Calculated properties

Q: What does MS0 give for BaAu2HfS4 (I222)?
A: The hole mass (harmonic mean over directions) is 0.627 m_e.